Simulation summary

When Mo2TaN (Cmmm, #65) is calculated with SevenNet-l3i5 (machine-learned potential), the cell volume (Z = 2) is 110.4 Å³.
We ran r2SCAN+D4 on ZrYLiTe4 (P3m1, #156) and found that its cell volume is 207.2 Å³, its number of atoms in the cell is 7 and its volume per atom is 29.60 Å³.
When NbSnCoO6 (Pnc2, #30) is calculated with r2SCAN+U+rVV10, the cell volume is 398.9 Å³ and the number of atoms in the cell is 36.
When Magnéli phase Ti4O7 is calculated with PET-OMat (a learned potential that was trained on PBE), at its own relaxed structure and not DFT's, the cell volume (Z = 2) is 238.0 Å³.
When Pd2CuAl (I4/mmm) is calculated with PET-OMat-S (machine-learned potential), the cell volume is 111.5 Å³ and the number of atoms in the cell is 8.
We ran rVV10 on HfWSe3Te (P3m1, #156) and found that its cell volume is 293.1 Å³ and its number of formula units Z is 2.
We ran GFN1-xTB (tight binding) on SnGe2Si2 (R3m, #160) and found that its cell volume (hexagonal axes) is 746.7 Å³, its number of formula units Z is 6 and its volume per atom is 24.89 Å³.
When Cu (Fm-3m, #225) is calculated with revPBE, the cell volume is 49.12 Å³ and the number of atoms in the cell is 4.
When Mo2WVS6Se2 (P1, #1) is calculated with HSE06+D3(BJ), the cell volume is 201.4 Å³ and the number of formula units Z is 1.
We ran MS-B86bl on ZnAgAu2 (P4/mmm, #123) and found that its cell volume (Z = 1) is 65.10 Å³.
When W2MoNbSe8 (Pmm2, #25) is calculated with r2SCAN+D3(BJ), the cell volume is 249.5 Å³ and the number of atoms in the cell is 12.
We ran revPBE on celestine (SrSO4) and found that its cell volume (Z = 4) is 337.0 Å³.
We ran DFT (r2SCAN) on TaNb2 (Fd-3m) and found that its cell volume is 444.2 Å³ and its number of atoms in the cell is 24.
We ran DFT (r2SCAN) on MnZr5Sb2 (I4/mcm, #140) and found that its cell volume is 689.3 Å³ and its number of atoms in the cell is 32.
When Al6PdSi2 (P-62m, #189) is calculated with DFT (r2SCAN), the cell volume (Z = 1) is 143.9 Å³.
When ordered KTe0.5S1.5 (P21/c, #14) is calculated with DFT (r2SCAN), the cell volume (24 atoms) is 776.6 Å³.